Computed values

[r2SCAN] ZnRuSc2 [Fm-3m]: distance to the convex hull = 45 meV per atom, cohesive energy E_c = 4.47 eV atom⁻¹, DOS at E_F = 0.50 per eV per atom, Sommerfeld constant without mass enhancement = 4.72 mJ/(mol K²), density = 6.19 g/cm3
[r2SCAN, harmonic, at constant volume] SnNb12Ge3 [Fm-3]: harmonic vibrational heat capacity at 298 K calculated with r2SCAN = 381 J/(mol K)
[r2SCAN] Zr2CrAl3 [P63/mmc]: distance to the convex hull = 9 meV per atom, cohesive energy E_c = 4.75 eV atom⁻¹, DOS at E_F = 0.52 per eV per atom, Sommerfeld constant without mass enhancement = 7.38 mJ/(mol K²), density = 4.93 g/cm3
[r2SCAN] KClO4 [Pnma]: Cv (T = 50 K) = 40.8 J/(mol K), Cv (T = 100 K) = 64.2 J/(mol K), Cv (T = 200 K) = 85.2 J/(mol K), Cv (T = 298 K) = 102.0 J/(mol K), Cv (T = 600 K) = 129.6 J/(mol K), Cv (T = 1000 K) = 141.6 J/(mol K); vs experiment: heat capacity = 26.3 cal/(mol K) (287 to 318 K)
[r2SCAN] IrSe2 [C2/m]: distance to the convex hull = 25 meV per atom, cohesive energy E_c = 4.45 eV atom⁻¹, DOS at E_F = 0.22 per eV per atom, Sommerfeld constant without mass enhancement = 1.59 mJ/(mol K²), density = 9.93 g/cm3, formation enthalpy with spin-orbit coupling = -0.386 eV atom⁻¹
[PET-OMat, anharmonic (SCPH), on a structure that the potential relaxed and DFT didn't] Hg2Cu2AsI3 [P-4m2], temperature: 600: vibrational free energy F_vib at T = 600 K (SCPH, ML potential) = -273.6 meV per atom, vibrational entropy at 600 K by SCPH in a learned potential = 551.2 J/(mol K), anharmonicity measure σ^A at 600 K without zero-point motion (SCPH, machine-learned potential) = 0.59
[r2SCAN] Pd9HfY2 [P4/mmm]: distance to the convex hull = 0.0 meV per atom, cohesive energy E_c = 5.18 eV atom⁻¹, DOS at E_F = 0.24 per eV per atom, Sommerfeld constant without mass enhancement = 7.0 mJ/(mol K²), density = 10.9 g/cm3, formation enthalpy with spin-orbit coupling = -0.888 eV atom⁻¹
[r2SCAN] Al4Zn3PdY2 [P-4m2]: distance to the convex hull = 48 meV per atom, cohesive energy E_c = 3.66 eV atom⁻¹, DOS at E_F = 0.39 per eV per atom, Sommerfeld constant without mass enhancement = 9.1 mJ/(mol K²), density = 5.35 g/cm3